Calculated properties

| Crystal | Space group | Case | Functional | Remark | Result | experiment |
|---|---|---|---|---|---|---|
| a-Ba0.45Te0.55O1.55 | - | - | r²SCAN+rVV10 | a learned potential made the glass | density d 5.26 g/cm3 | - |
| La4In3 | R-3 | - | r2SCAN | - | K_0 42 GPa | - |
| Rb4KU3O12 | Im-3m | - | r2SCAN | - | computed band gap E_g of the nonmetallic spin channel 2.43 eV | - |
| Ga2Rh5Si | No. 55 | - | r2SCAN | - | L* value 83; CIELAB a* -2; CIELAB b* 3; CIE 1976 a,b chroma 4 | - |
| HfMoO8V2 | No. 35 | - | HSE06 | doubtful | computed energy band gap 0.70 eV | - |
| B3NO6 | No. 1 | - | r2SCAN | - | ρ_calc 1.91 g/cm3; E_compound − E_competing phases 56 meV/atom; crystal binding energy relative to isolated atoms 5.93 eV/atom | - |
| AgAlO2 | P63/mmc | Eu on Ag's site | r²SCAN with HSE06 band edges | further charges may be stable | number of singly occupied orbitals in the +2 charge state 6; number of singly occupied orbitals in the +1 charge state 7; number of singly occupied orbitals in the 0 charge state 8 | - |
| ZrTiFe2Ir2Ga2 | P-4m2 | - | PET-OMat-S (machine-learned potential) | - | volume per atom 14.3 Å³ per atom | - |
| iron monoboride | No. 187 | - | HSE06 | - | computed energy band gap 0.00 eV | FeB (Pnma): band gap = 0 eV (a metal, no gap) |
| ordered Cs3TeSe0.5S0.5 | No. 143 | - | r²SCAN+SOC | - | E_form -1.22 eV/atom | - |
| F2FeO8P2V | No. 2 | - | r2SCAN | - | volume per atom 11.5 Å³ per atom | - |
| CaGa2Pt2Sc | No. 164 | - | HSE06 | doubtful: it includes the strain energy of another functional's geometry | E_form -1.08 eV/atom | - |